Formula	Space group	System	experiment	Method	Remark	Result
Ba₂SnBiAs	P2₁/m	-	-	r²SCAN+rVV10	elastically unstable	density 5.73 g/cm³
Ba₂CuIrO₆	I4/m	-	-	r²SCAN	-	density 7.81 g/cm³; energy above competing phases 14 meV/atom; cohesive energy 5.01 eV/atom
Bi₃InTe₆	P2/m	-	-	r²SCAN+rVV10	-	density 7.10 g/cm³; energy above competing phases 3 meV/atom; cohesive energy 2.83 eV/atom; states at Fermi level 0.04 per eV per atom
amorphous As13Se87	-	-	-	r²SCAN+rVV10	a learned potential made the glass	density 4.272 g/cm³; Young's modulus 13.018 GPa; mean coordination 2.133; mean bond length 2.382 Å; formation energy 0.055 eV/atom
melt-quenched amorphous Ge₁₉Se₈₁	-	-	-	r²SCAN+rVV10	a learned potential made the glass	density 4.173 g/cm³; Young's modulus 12.316 GPa; mean coordination 2.380; mean bond length 2.375 Å; formation energy -0.086 eV/atom
FeMoO₃	C2/m	-	-	r²SCAN+U	-	density 5.43 g/cm³; energy above competing phases 24 meV/atom
melt-quenched amorphous Ge₁₅S₇₀Te₁₅	-	-	-	r²SCAN+rVV10	a learned potential made the glass	density 3.07 g/cm³
InWN₃	I-42d	-	-	r²SCAN	-	density 6.77 g/cm³; energy above competing phases 202 meV/atom; cohesive energy 5.07 eV/atom
Ge₃Te₄	R-3m	-	-	r²SCAN+rVV10	-	density 6.35 g/cm³; energy above competing phases 30 meV/atom; states at Fermi level 0.59 per eV per atom
HgIn₂O₄	Fd-3m	-	-	r²SCAN	-	density 8.21 g/cm³; energy above competing phases 23 meV/atom; cohesive energy 3.77 eV/atom
orthorhombic NdCoO3	Pnma	-	density = 7.738 g/cm³ (perovskite, from unit-cell volume)	r²SCAN+U	4f levels left out	density 7.74 g/cm³
BiVO4	R3m	-	BiVO4 (pucherite, Pbcn): density = 6.57 g/cm³ (calculated from X-ray cell)	r²SCAN	-	density 5.81 g/cm³; cohesive energy 5.04 eV/atom
CaLaGa3O7	Cmm2	-	-	r²SCAN	-	density 4.99 g/cm³
ScAlTe3	Imm2	1 + 1 superlattice	-	HSE	-	density 3.810 g/cm³; mean distance to the nearest neighbour 2.658 Å; lattice constant a 7.774 Å; lattice constant b 8.210 Å; lattice constant c 12.42 Å; mean distance from Al to its 4 nearest neighbours 2.648 Å
ScWN₃	R3c	-	-	r²SCAN	-	density 7.78 g/cm³; cohesive energy 6.38 eV/atom
Sb₈O₁₁	Cm	-	-	r²SCAN+rVV10	-	density 5.59 g/cm³; energy above competing phases 35 meV/atom; cohesive energy 4.16 eV/atom